Computed values

When Ba2Zn3Ga4Al (space group P-4m2, #115) is calculated with r2SCAN, the field gradient Vzz (Ba) is 3.93 ×10²¹ V/m², the field gradient's asymmetry (Ba) is 0.37, the quadrupole coupling size (Ba) is 22.4 MHz, the highest NQR line (Ba) is 11.5 MHz, the field gradient Vzz (Al) is -1.59 ×10²¹ V/m² and the field gradient's asymmetry (Al) is 0.00.

We ran r2SCAN on NaSc(BH4)4 (space group Cmcm) and found that its field gradient Vzz (Na) is -0.82 ×10²¹ V/m², its field gradient's asymmetry (Na) is 0.50, its quadrupole coupling size (Na) is 2.07 MHz, its highest NQR line (Na) is 1.08 MHz, its field gradient Vzz (Sc) is 0.43 ×10²¹ V/m² and its field gradient's asymmetry (Sc) is 0.03.

We ran r²SCAN+rVV10 on C14H10IN3O2 (space group P-1, #2) and found that its field gradient Vzz (I) is 109 ×10²¹ V/m², its field gradient's asymmetry (I) is 0.13, its quadrupole coupling size (I) is 1816 MHz and its highest NQR line (I) is 543 MHz.

We ran r2SCAN on Y2MnC4 (space group P-1, #2) and found that its field gradient Vzz (Mn) is 7.88 ×10²¹ V/m², its field gradient's asymmetry (Mn) is 0.40, its quadrupole coupling size (Mn) is 62.9 MHz and its highest NQR line (Mn) is 18.3 MHz.

We ran r2SCAN on MoNiAu2 (space group P4mm, #99) and found that its field gradient Vzz (Mo) is 2.02 ×10²¹ V/m², its field gradient's asymmetry (Mo) is 0.00, its quadrupole coupling size (Mo) is 1.07 MHz, its highest NQR line (Mo) is 0.322 MHz, its field gradient Vzz (Ni) is -1.37 ×10²¹ V/m² and its field gradient's asymmetry (Ni) is 0.00.

When Ca4(CN2)N2 (space group Pnma, #62) is calculated with r2SCAN, the field gradient Vzz (C) is -3.98 ×10²¹ V/m² and the field gradient's asymmetry (C) is 0.02.

We ran r2SCAN on Mo2RhIr5 (space group Amm2, #38) and found that its field gradient Vzz (Rh) is -1.24 ×10²¹ V/m².

We ran r2SCAN on MnIr4 (space group I4/m) and found that its field gradient Vzz (Mn) is 0.53 ×10²¹ V/m², its field gradient's asymmetry (Mn) is 0.00, its quadrupole coupling size (Mn) is 4.24 MHz and its highest NQR line (Mn) is 1.27 MHz.